Simulation summary

formula  space group  method  result
Ge4PbSn  C2, monoclinic  SevenNet-l3i5 (machine-learned potential)  cell volume (Z = 4) 602.1 Å³
double perovskite Ca2FeOsO6  P21/c  r²SCAN  volume of the unit cell (20 atoms) 226.8 Å³; volume per atom 11.34 Å³
AgAl2Co  Cmme, orthorhombic  r²SCAN  conventional cell volume (16 atoms) 219.5 Å³
GeNbSi5W2  I4mm, tetragonal  rSCAN  unit cell volume (18 atoms) 253.0 Å³
delafossite CoO2Pd  -  PET-OMat-S (machine-learned potential)  volume of the unit cell (hexagonal axes, 12 atoms) 126.2 Å³
Al3As3S2SeSi3  P31m, trigonal  SCAN+rVV10  unit cell volume (Z = 1) 276.1 Å³
S6SeSn4Te  P3m1, trigonal  rev-vdW-DF2  cell volume V 293.4 Å³; number of atoms in the cell 12
BaGa12Zn6  R-3m, rhombohedral  r²SCAN  conventional cell volume (hexagonal axes, Z = 3) 1083 Å³
AlGaN2  P3m1, trigonal  WC  cell volume 44.16 Å³; number of formula units Z 1
AsCoTb  P63/mmc, hexagonal  PBE  unit cell volume 221.8 Å³; number of formula units Z 4
F2OSn2  P42/nmc, tetragonal  r²SCAN  volume of the conventional unit cell 345.2 Å³; number of formula units Z 4; volume per atom 17.26 Å³
PbV3  Cmcm, orthorhombic  PET-OMAD-S (machine-learned potential)  cell volume 249.6 Å³; number of formula units Z 4